| crystal | symmetry | functional | remark | total spin moment per formula unit [μB] |
|---|---|---|---|---|
| tetragonal Cr2FeCoAl8 | I4/mmm, no. 139 | WC | not the ground state | 4.48 |
| triclinic Cs4Fe5Ge4Si3O24 | P-1, no. 2 | r2SCAN+U | the magnetic order is undecided | 6.0 |
| rhombohedral La2ZnPtO6 | R-3, no. 148 | HSE | - | 0.00 |
| triclinic Rb6FeGe2O8 | P-1, no. 2 | r²SCAN | another spin order may be lower | 3.99 |
| tetragonal NdZnAsO | P4/nmm, no. 129 | EV93 | other calculations of this phase find no net moment | 3.00 |
| Zr4TiZn5 | P4/mmm | r²SCAN | - | 0.00 |
| antiperovskite Mn4N | Pm-3m | r²SCAN | - | 14.04 |
| tetragonal Li2CoGa4 | P4/mmm, no. 123 | r²SCAN | - | 0.00 |
| cubic BaMg2F6 | Fd-3m, no. 227 | r²SCAN | - | 0.00 |
| monoclinic FeCoB2 | P21/m, no. 11 | DFT-LDA | other calculations of this phase find no net moment | 1.09 |
| K2UOS3 | Pnma | r²SCAN | - | 0.00 |
| spinel zinc gallate | Fd-3m, no. 227 | r²SCAN | - | 0.00 |
| tetragonal VFe2Pt9 | P4/mmm, no. 123 | r²SCAN | other calculations of this phase find no net moment | 11.33 |
| Li2CuO2 | Immm | r2SCAN+U | - | 0.00 |
| tetragonal Mg3NbO5 | I4mm, no. 107 | r²SCAN | - | 0.00 |
| tetragonal SmCoAsO | P4/nmm, no. 129 | r²SCAN | 4f moments left out; the magnetic order is undecided | 0.57 |